Sc2MnRu2Sn (P-3m1) was studied in r2SCAN, where its density of states within about 0.2 eV of the Fermi level equals 0.256 states/eV per atom, its spin polarisation near the Fermi level equals -23.65 % and its largest spin moment on one atom equals 3.755 μB.